{"compound": "SrSF", "space_group": "Cmce", "system": "H_{i}", "method": "r2SCAN with HSE06 band edges", "zero phonon line (electron capture at charge 0) [eV]": 2.03, "relaxation energy (electron capture at charge 0) [eV]": 0.55, "mean phonon energy (electron capture at charge 0) [meV]": 33, "lower bound on the Huang Rhys factor (electron capture at charge 0)": 16.5, "classical barrier to nonradiative capture (electron capture at charge 0) [eV]": 0.98, "emission peak if radiative (electron capture at charge 0) [eV]": 1.48}
{"compound": "rutile GeO2", "space_group": "P42/mnm", "system": "Ga on Ge's site", "method": "r2SCAN with HSE06 band edges", "remark": "further charges may be stable", "zero phonon line (electron capture at charge 0) [eV]": 3.08, "relaxation energy (electron capture at charge 0) [eV]": 1.02, "mean phonon energy (electron capture at charge 0) [meV]": 64, "lower bound on the Huang Rhys factor (electron capture at charge 0)": 16.0, "classical barrier to nonradiative capture (electron capture at charge 0) [eV]": 1.03, "emission peak if radiative (electron capture at charge 0) [eV]": 2.05}